metanatrolite (Na2Al2Si3O10) (space group No. 5) | r²SCAN | mh* (⊥ ab plane): 19 mₑ | mh* (∥ a): 40 mₑ
Hg3ZrO2F6 (space group No. 164) | r2SCAN+rVV10 | hole effective mass in the ab plane: 1.8 mₑ | hole effective mass along the c axis: 12 mₑ
chromium niobate (space group No. 60) | r2SCAN+U | mh* (∥ a): 3.5 mₑ | hole effective mass along the c axis: 7.2 mₑ | effective mass of holes in the b direction: 38 mₑ
KCu2NbS4 (space group No. 40) | r²SCAN | mh* (∥ a): 0.74 mₑ | hole effective mass along the c axis: 4.1 mₑ | effective mass of holes in the b direction: 6.0 mₑ
SnTe2S6 (space group C2/m) | r2SCAN+rVV10 | hole eff. mass (25° from [101]): 0.66 mₑ | effective mass of holes in the b direction: 0.94 mₑ | hole eff. mass (16° from [10−1]): 3.2 mₑ
SrSmCuSe3 (space group No. 63) | r2SCAN+rVV10 | mh* (∥ a): 0.69 mₑ | hole effective mass along the c axis: 0.80 mₑ | effective mass of holes in the b direction: 1.7 mₑ
Rb4AsH (space group No. 15) | r2SCAN+rVV10 | effective mass of holes in the b direction: 2.2 mₑ | hole effective mass at 11 degrees from the direction perpendicular to the ab plane: 3.9 mₑ | hole mass 11° off the a-axis: 7.5 mₑ
La3NbO4S3 (space group No. 33) | r²SCAN | effective mass of holes in the b direction: 1.9 mₑ | mh* (∥ a): 3.2 mₑ | hole effective mass along the c axis: 3.2 mₑ